formula	space group	functional	result
NiTi13Ge2O32	Immm	r²SCAN+U	conventional cell volume 980.2 Å³; number of formula units Z 2
PdIn	Pnma	DFT-PBEsol	conventional cell volume (Z = 4) 142.2 Å³
ScRhPtPd	Pmmm	DFT-PBEsol	conventional cell volume 60.25 Å³; number of atoms in the cell 4
Co4(TeO6)(TeO3)2	P-1, #2	r²SCAN+U+rVV10	conventional cell volume (19 atoms) 234.8 Å³